compound & symmetry & system & theory & result & lab value \\
\hline
Au5Sb & C2/m & - & r2SCAN & states at the Fermi level 0.36 per eV per atom & - \\
cubic copper(I) iodide (110) with a cubic indium phosphide (110) overlayer & - & - & r2SCAN+rVV10 & work of separation 1.07 J/m²; shortest distance across 2.20 Å; interface dipole 0.04 eV & - \\
Co8RhS8 & Fm-3m & - & r2SCAN & shear modulus 71.1 GPa; Young's modulus 177 GPa; Poisson ratio 0.25; density 5.81 g/cm³; hydrostatic bulk modulus 116 GPa; universal anisotropy index 0.19 & - \\
Ag4Bi2O5 & Pnna & - & HSE06 & calculated band gap 2.84 eV & - \\
Hf3Te2 & I4/mmm & at 300 K & r2SCAN+rVV10 & median speed (heat carriers along the worst direction) 1.1 km/s; median lifetime (heat carriers along the worst direction) 230 ps & - \\
ZrGeTe & P4/nmm & neutral Te vacancy, Te-rich & r2SCAN & unrelaxed formation energy 3.40 eV & - \\
C10H10Ru & Pnma & - & rVV10 & hole mass (harmonic mean over directions) 4.206 m_e & - \\
Ba$_{2}$ZnPN & P2$_{1}$/m & - & r2SCAN+rVV10 & electron mass (at 11° from [101]) 0.54 m_e; electron mass (along b) 0.57 m_e; electron mass (at 4° from [10−1]) 2.0 m_e & - \\
Cu$_{3}$Zn$_{2}$Ga$_{8}$ & P2/m & - & r2SCAN & electrons per atom (filled shells, Ga 4p) 2.3; band centre from the Fermi level (filled shells, Ga 4p) -4.05 eV & - \\
calcium ferrite-type SrIn$_{2}$O$_{4}$ & - & - & r2SCAN & shear modulus 71.6 GPa; Young's modulus 185 GPa; Poisson ratio 0.29; density 6.81 g/cm³; hydrostatic bulk modulus 146 GPa; universal anisotropy index 0.08 & - \\
ScZr$_{2}$Sn & Cmcm & - & r2SCAN & reflectance (450 nm) 49 %; reflectance (550 nm) 51 %; reflectance (633 nm) 56 %; reflectance (650 nm) 55 % & - \\
wurtzite-stannite Cu$_{2}$MgSiSe$_{4}$ & - & substitutional aluminum impurity at the magnesium site ($\mathrm{Al_{Mg}}$) & r2SCAN with HSE06 band edges & transition level above valence band (+1/0) 1.86 eV; transition level below conduction band (+1/0) 0.24 eV; transition level above valence band (0/-1) 2.04 eV; transition level below conduction band (0/-1) 0.06 eV & - \\
EuMnOS & P6$_{3}$mc & - & HSE06 & calculated band gap 1.68 eV & - \\
BaAu$_{2}$BiAs & P2$_{1}$/m & - & r2SCAN+rVV10 & nearest neighbours (Au–As) 2.52 Å; nearest neighbours (Au–Bi) 2.97 Å; nearest neighbours (Ba–Au) 3.23 Å & - \\
Sr$_{2}$Co(SeO$_{3}$)$_{3}$ & P$\bar{1}$ & at a temperature of 300 K & r2SCAN+U & frequency below which heat is carried (50%) 38 cm-1; frequency below which heat is carried (90%) 114 cm-1 & - \\
Ga$_{2}$Se$_{5}$ & P$\bar{1}$ & - & r2SCAN+rVV10 & net moment 0.00 μB per atom & - \\
scheelite-type BaWO$_{4}$ & I4$_{1}$/a & - & r2SCAN & density 6.33 g/cm³; energy above competing phases -91 meV/atom; cohesive energy 6.44 eV/atom & density = 6.4 g/cm³ (tetragonal) \\
Li$_{4}$RhIn & P2$_{1}$/m & - & r2SCAN & interband ε2 (3 eV) 7.6; interband ε2 (5 eV) 2.4 & - \\
K$_{2}$Rh$_{2}$SeS$_{3}$ & Cm & - & PBEsol & hole mass (harmonic mean over directions) 1.269 m_e & - \\
Ba$_{6}$InI$_{5}$ & C2/m & - & r2SCAN+rVV10 & states at Fermi level with spin-orbit coupling 0.42 per eV per atom & - \\
BaRhPt2In4 & R-3m & - & r2SCAN & mean Bader basin volume (Ba) 30.7 Å³; mean Bader basin volume (Rh) 17.8 Å³; mean Bader basin volume (Pt) 25.8 Å³; mean Bader basin volume (In) 21.2 Å³ & - \\
Na$_{2}$Zn$_{2}$GeSn & P$\bar{6}$m2 & - & r2SCAN & volume 20.9 Å³ per atom & - \\
K$_{2}$Sc$_{2}$NpSe$_{6}$ & C2/m & - & r2SCAN+rVV10 & calculated least direct gap 1.44 eV; calculated band gap with spin-orbit coupling 1.27 eV & - \\
AuCsBr2F & I4/mmm & - & HSE06 & calculated least direct gap 0.45 eV; calculated band gap with spin-orbit coupling 0.39 eV; calculated least direct gap with spin-orbit coupling 0.40 eV & - \\